Computed values

C$_3$PbSc$_6$Tl$_2$Y$_3$ (space group P4/mmm) / linear response in r2SCAN / e-ph coupling parameter λ from the r²SCAN meta-GGA 0.11
Mg2PtCu (space group Fm-3m) / linear response in r2SCAN / e-ph coupling parameter λ from the r²SCAN meta-GGA 0.30
AlMoNb$_2$Zr$_2$ (space group Ama2) / linear response in r2SCAN / e-ph coupling parameter λ from the r²SCAN meta-GGA 1.03
AlSiSr (space group P$\bar{6}$m2) / linear response in r2SCAN / e-ph coupling parameter λ from the r²SCAN meta-GGA 0.75
AgTh$_2$ (space group I4/mcm) / linear response in r2SCAN / e-ph coupling parameter λ from the r²SCAN meta-GGA 0.86